Calculations on RbAg2Pb2F7 (Immm) with HSE06 yield a computed band-gap energy of 2.77 eV.